crystal, symmetry, system, functional, remark, conduction-band effective mass [mₑ]
InAt, Fm-3m, -, DFT (r2SCAN), -, 0.22
Y6C3SeS2, C2/m, -, DFT (r2SCAN), -, 0.19
SrNiSO6, P312, +0.5% biaxial strain in the (0001) plane, DFT (r2SCAN), -, 2.81
CdZn5STe3Se2, Pm, on the lattice of MgZn5STe3Se2, DFT-LDA, -, 0.08
Rb2Se, Pnma, -, r2SCAN+rVV10, -, 0.29
GaIn2Ag3Se6, C2, -, r2SCAN+rVV10, -, 0.09
Al5InP2As4, P3m1, at a pressure of 1 GPa, DFT (r2SCAN), -, 0.34
ordered Mg0.8Zn0.2Te, I-4m2, -, hybrid DFT (HSE06), -, 0.18
Zn2SiGeP2Sb2, P1, "superlattice, 1/1 stacking", DFT (r2SCAN), doubtful, 0.34
Al2S2Te, I4_1md, -, DFT (PBEsol), -, 0.37
barium calcium tantalate (Ba3CaTa2O9), P-3m1, -, DFT (r2SCAN), -, 0.88
Ca2ScMoO6, C2/m, -, r2SCAN+U, -, 1.10
Ga4Se4TeS, Pmm2, "superlattice, 2/2 stacking", AM05, -, 0.19
SrTe3O8, P4_2/m, -, DFT (r2SCAN), -, 0.66
Cs2O2Br, C2/m, -, r2SCAN+rVV10, -, 31.00
MnLiCsS2, I-4m2, -, DFT (r2SCAN), -, 1.90